Crystal, Symmetry, Method, Result
ScZr₂Ru₄Al, No. 166, r2SCAN, 11 component of the elastic stiffness tensor in Voigt notation 289 GPa; 12 component of the elastic stiffness tensor in Voigt notation 123 GPa; 13 component of the elastic stiffness tensor in Voigt notation 146 GPa; 33 component of the elastic stiffness tensor in Voigt notation 273 GPa; 44 component of the elastic stiffness tensor in Voigt notation 94.8 GPa; 14 component of the elastic stiffness tensor in Voigt notation 18.2 GPa
TiFeNiIr, Pmmm, r2SCAN, 44 component of the elastic stiffness tensor in Voigt notation 119 GPa; 55 component of the elastic stiffness tensor in Voigt notation 127 GPa; 66 component of the elastic stiffness tensor in Voigt notation 132 GPa
Ta₂MnRu, No. 123, r2SCAN, 11 component of the elastic stiffness tensor in Voigt notation 454 GPa; 12 component of the elastic stiffness tensor in Voigt notation 158 GPa; 13 component of the elastic stiffness tensor in Voigt notation 182 GPa; 33 component of the elastic stiffness tensor in Voigt notation 434 GPa; 44 component of the elastic stiffness tensor in Voigt notation 100 GPa; 66 component of the elastic stiffness tensor in Voigt notation 98.8 GPa
TiMn3Pt12, P4/mmm, r2SCAN, 11 component of the elastic stiffness tensor in Voigt notation 329 GPa; 12 component of the elastic stiffness tensor in Voigt notation 187 GPa; 13 component of the elastic stiffness tensor in Voigt notation 186 GPa; 33 component of the elastic stiffness tensor in Voigt notation 327 GPa; 44 component of the elastic stiffness tensor in Voigt notation 119 GPa; 66 component of the elastic stiffness tensor in Voigt notation 120 GPa